Simulation summary

When triclinic BiSbCl₆ (space group P1) is calculated with r²SCAN+rVV10 shifted to the HSE06 gap, the n_∞ is 2.06, the ε_∞ is 4.24, the refractive index at 589 nm is 2.15, the long-wavelength birefringence is 0.151, the birefringence at 589 nm is 0.192 and the Abbe's number is 16.